Calculated properties

## NaB₃O₅ (sodium triborate) [I4̄2d]
r²SCAN results
conventional cell volume (72 atoms): 972.0 Å³
volume per atom: 13.50 Å³

## ZrNbPd12Sb2 [I4/mmm]
HSE results
conventional cell volume (32 atoms): 506.4 Å³